Computed values

Q: What does r2SCAN give for BaSi2O2N2 (Cmc2_1)?
A: The switching barrier upper bound is 273 meV/atom, the polar well depth upper bound is 273 meV/atom, the ideal switching field upper bound is 217 MV/cm and the non-polar reference's energy above the crystal is 273 meV/atom.

Task: estimate the r2SCAN+U result for Cs2MnV2O6Br2 (Cmm2).
Answer: switching barrier upper bound 195 meV/atom, polar well depth upper bound 36.2 meV/atom and non-polar reference's energy above the crystal 36.2 meV/atom

Q: What does r2SCAN give for Zn2SnSiN4 (Pmn2_1)?
A: The switching barrier upper bound is 308 meV/atom, the ideal switching field upper bound is 52.8 MV/cm and the non-polar reference's energy above the crystal is 308 meV/atom.

Q: What does r2SCAN give for silver zirconium fluoride (Ag3ZrF7) (Cm)?
A: The switching barrier upper bound is 103 meV/atom, the polar well depth upper bound is 76.0 meV/atom, the ideal switching field upper bound is 117 MV/cm and the non-polar reference's energy above the crystal is 97.5 meV/atom.